First-principles data

Cu$_2$Sn [No. 225] | HSE06 | lowest zone-centre optic mode frequency (negative when imaginary): 112.8 1/cm
SrCa(CO$_3$)$_2$ [No. 26] | r²SCAN | energy separation between the two highest valence bands: 0.00 eV
HfRu$_4$Ge$_2$ [No. 136] | r²SCAN | E$_{form}$: -0.28 eV atom⁻¹
NdThGeTaO$_8$ [No. 82], (001) surface, against: SiC | HSE06, as a correction to r2SCAN (remark: 4f levels left out) | surface IP (HSE06): 8.10 eV | surface EA (HSE06): 2.20 eV
Pd$_2$AgGa, thin film exposing the (110) face, thickness t ≈ 8 Å | r²SCAN | electronic DOS in a window of about ±0.2 eV centered on the Fermi energy: 0.298 states/eV per atom
rhombohedral B$_4$C | r²SCAN | position of the strongest Raman peak: 1165 1/cm | integrated intensity of the strongest Raman line as a percentage of the total: 35 | Raman scattering efficiency S of the strongest mode: 2400 ×10⁻⁹ per cm per sr | summed Raman efficiency ΣS_i (all peaks): 6800 ×10⁻⁹ per cm per sr | mean optical dielectric constant: 7.84
Rb$_2$U$_3$ZrO$_{12}$ [No. 166] | r²SCAN | effective mass of electrons in the (001) plane: 11 m_0
CaYNiFeO$_6$ [No. 7] | r2SCAN+U | density: 5.28 g/cm^3
LaYSn2Sb2O12 [P31m], +1.5% biaxial strain in the (0001) plane | HSE06 | calculated lowest direct bandgap: 3.493 eV
SrMn$_2$Bi$_2$ [No. 164], in the CaMn$_2$Bi$_2$ lattice | LDA | magnetic moment: 1.76 Bohr magnetons per atom
Y$_2$CoNiGe$_4$ [No. 38] | r²SCAN | L* value: 72 | color coordinate a*: 1 | CIE 1976 b* coordinate: -1 | C* value in CIELAB color space: 1
Fm-3m LaS(100) on P63/mmc V2GaC(0001) | r2SCAN+rVV10 | work of separation (WoS): 2.12 J m-2 | minimum interfacial distance: 2.46 Å | junction contact potential: -2.90 eV
AlN, pair made of Hf on the Al site and Hf on the Al site | HSE06 (remark: shallow levels aren't counted) | maximum stable charge: 2 e | most negative stable charge state: -2 e
LaPt$_2$Sn [No. 166] | r2SCAN+SOC | calculated bandgap: 0.00 eV
BaLa$_4$Ag$_5$ [No. 123] | r²SCAN | magnetic moment: 0.00 Bohr magnetons per atom
RhZn$_2$In [No. 119] | r²SCAN | E$_{form}$: -0.29 eV atom⁻¹
PuIn [No. 123] | WC | calculated bandgap: 0.00 eV
InLu$_5$N$_6$ [No. 12], in the LaLu$_5$N$_6$ lattice | HSEsol | calculated bandgap: 1.78 eV
IrPt4Ni3 [I4/mmm] | PBEsol | magnetic moment: 0.25 Bohr magnetons per atom
Y$_2$MnFeO$_6$ [No. 14] | HSE06 | maximum absolute local magnetic moment on Fe (atomic-sphere integration): 3.95 μ_B | maximum absolute local magnetic moment on Mn (atomic-sphere integration): 3.29 μ_B
ordered Ga$_{0.25}$Al$_{0.75}$Sb [No. 215] | r2SCAN+rVV10 with HSE06 band edges | p-type Fermi-level pinning energy relative to the valence band maximum: -0.56 eV | n-type doping limit (E$_{CBM}$ − E$_F$): -0.42 eV
Sr$_4$PtZr$_3$O$_{12}$ [No. 2] | r²SCAN | elastic modulus c$_{44}$: 80.1 GPa | elastic modulus c$_{55}$: 78.9 GPa | elastic modulus c$_{66}$: 103 GPa | elastic modulus c$_{14}$: -2.1 GPa | elastic modulus c$_{15}$: 2.7 GPa | elastic modulus c$_{16}$: 1.1 GPa
Ta$_5$W$_4$Au [No. 123] | r²SCAN | average Ta Bader charge: 0.82 e | average W Bader charge: -0.70 e | average Au Bader charge: -1.32 e
CdBeS2 [Pna21], In on Cd's site, in the growth that favours it most | r2SCAN with HSE06 band edges | charge-state +1 formation energy (E$_F$ at the VB maximum): -1.73 eV | charge-state -1 formation energy (E$_F$ at the VB maximum): 4.17 eV